{"compound": "C2PTa4Zn", "space_group": "P-6m2", "method": "r2SCAN", "E_form [eV/atom]": -0.64}
{"compound": "C9H4Ag2N2O3", "space_group": "C2/c", "method": "r²SCAN+rVV10", "E_form [eV/atom]": 0.13}
{"compound": "Al2Au4Ba3", "space_group": "C2/m", "method": "r2SCAN", "E_form [eV/atom]": -0.70}
{"compound": "AgPt3Y4", "space_group": "Pm", "method": "r2SCAN", "E_form [eV/atom]": -1.10}
{"compound": "B12SbSnTi7", "space_group": "P3m1", "method": "r2SCAN", "E_form [eV/atom]": -0.95}
{"compound": "calcium iridate", "space_group": "Cmcm", "method": "LAK", "E_form [eV/atom]": -1.97}
{"compound": "InLuO6Zn3", "space_group": "R3m", "method": "r²SCAN+D3(BJ)-ATM", "remark": "doubtful: it includes the strain energy of another functional's geometry", "E_form [eV/atom]": -2.07}
{"compound": "samarium nickelate", "space_group": "Pm-3m", "system": "starting from the P4/mmm structure", "method": "PBEsol", "remark": "doubtful: the cell's symmetry or starting geometry may have kept it from a lower structure", "E_form [eV/atom]": -2.04}
{"compound": "Cr4Li27N16", "space_group": "I-43m", "method": "PBEsol", "E_form [eV/atom]": -0.67}
{"compound": "V6FeGa", "space_group": "Pm-3", "method": "r2SCAN", "E_form [eV/atom]": -0.16}
{"compound": "holmium orthovanadate", "space_group": "I41/amd", "method": "optB86b-vdW", "E_form [eV/atom]": -3.22}
{"compound": "C11H11CdNO5", "space_group": "P-1", "method": "r²SCAN+rVV10", "E_form [eV/atom]": -0.43}